InGaN2 in R3m / GFN1-xTB (tight binding) / atomic volume 14.9 Å3/atom
AuCu₂AsSe₄ in I-42m, mobile electrons / r²SCAN with spin–orbit coupling (remark: The undoped crystal's own electrons and holes change the coefficient by 10 μV/K or more up to 10²⁰ per cm³ at 300 K, up to 10²¹ at 600 K and up to 10²¹ at 900 K, and the second set's often at heavier doping and lower temperature too. Those values, of which some even have their sign reversed, hang on the overlap, and on giving electrons and holes the same relaxation time. r2SCAN can close a real gap) / maximum PF/τ at 300 K 2.3 ×10¹⁰ W/(m K² s) / maximum PF/τ at 600 K 3.9 ×10¹⁰ W/(m K² s) / maximum PF/τ at 900 K 1.4 ×10¹⁰ W/(m K² s)
HoMnCu₄P₃ (holmium manganese copper phosphide) in Pnma / r2SCAN meta-GGA / holmium 5d occupation number per atom 2.3 / manganese 3d occupation number per atom 5.6 / occupied Mn 3d band centre relative to E_F -3.53 eV / copper 3d occupation number per atom 9.7 / occupied Cu 3d band centre relative to E_F -3.96 eV / phosphorus 3p occupation number per atom 4.2
Ca₃LaO₄ (calcium lanthanum oxide) in R-3m / r2SCAN meta-GGA / minimum principal-axis plasma energy ħω_p,min 0.15 eV / median-to-maximum ratio of the plasma frequencies along the three principal axes 1 / flat-surface solar absorptance 67 % / daylight transmittance at a film thickness of 10 nm 69 % / plasmonic quality factor −ε_1/ε_2 at 633 nm 0.00 / optical reflectivity at a wavelength of 633 nm 15 %
TiO (titanium monoxide) in P-6m2 / r²SCAN+U / interband imaginary permittivity ε″ at 3 eV 19 / interband imaginary permittivity ε″ at 5 eV 2.3
Pt(111)–ML BiOBr interface / r²SCAN+rVV10 with HSE06 band edges (remark: this method failed a lab check: a barrier's change between two contacts, against spectra) / p-type SBH 2.95 eV
KLi₂Np₃S₈ (potassium lithium neptunium sulfide) in R3m / r²SCAN+rVV10 / energy above hull (E_hull) 125 meV/atom / atomisation energy per atom 4.69 eV per atom / mass per unit volume 4.88 g/cm3 / formation energy with SOC -1.585 eV per atom
AgAsTeO₆ in P-31c / r2SCAN meta-GGA / vibrational Helmholtz free energy at 50 K 72 meV/atom / vibrational Helmholtz free energy at 100 K 70 meV/atom / vibrational Helmholtz free energy at 200 K 60 meV/atom / vibrational Helmholtz free energy at 298 K 44 meV/atom / vibrational Helmholtz free energy at 600 K -42 meV/atom / vibrational Helmholtz free energy at 1000 K -210 meV/atom
AgBe2AlS4 in I-4, P on S's site / r²SCAN, against HSE06's band edges / acceptor ionisation energy (E_A − E_V) 1.61 eV / energy separation between the deepest defect level and the nearest band edge 1.61 eV / photon energy at the acceptor emission maximum 1.89 eV / classical barrier for nonradiative carrier capture 3.00 eV
intermetallic CaMgAg₂Al₂ in P-3m1 / r2SCAN meta-GGA / reflectance at a wavelength of 450 nm 65 % / reflectance at a wavelength of 550 nm 53 % / reflectance at a wavelength of 633 nm 62 % / reflectance at a wavelength of 650 nm 64 %
InAsTe₃ in P2₁/m, at 300 K / r²SCAN+rVV10 / median mean free path of heat-carrying phonons 21 nm / median speed of heat-carrying phonons 1.5 km/s / median lifetime of heat-carrying phonons 13 ps
Ir4CoPtNi2 in P-4m2, 2 + 2 superlattice / HSE12s+SOC / theoretical electronic band gap 0.00 eV